Simulation summary

Task: estimate the r2SCAN+rVV10 result for C12H16B2Mg (P21/c).
Answer: first-neighbor distance r(C–H) 1.08 Å, first-neighbor distance r(B–C) 1.53 Å and first-neighbor distance r(Mg–C) 2.36 Å

Task: estimate the r2SCAN result for ScCuB (Cmcm).
Answer: distance between nearest boron atoms 1.77 Å, first-neighbor distance r(Cu–B) 2.44 Å and first-neighbor distance r(Sc–B) 2.49 Å

Q: What does r2SCAN give for Ba2 O6 Pu1 Sc1 (Fm3̄m, no. 225)?
A: The first-neighbor distance r(Sc–O) is 2.11 Å, the first-neighbor distance r(Pu–O) is 2.13 Å and the first-neighbor distance r(Ba–O) is 2.99 Å.

Q: What does r2SCAN+rVV10 give for Na3 Rb1 S2 (C2/m, no. 12)?
A: The first-neighbor distance r(Na–S) is 2.69 Å and the first-neighbor distance r(Rb–S) is 3.38 Å.